First-principles data

formula; space group; case; method; chemical ordering energy from a cluster expansion fitted to a machine-learning potential [meV per atom]
Hf₂ZrGe₂; P4/mbm; pair: Hf Zr; PET-MAD, in a cluster expansion on structures that the potential relaxed and DFT didn't; -23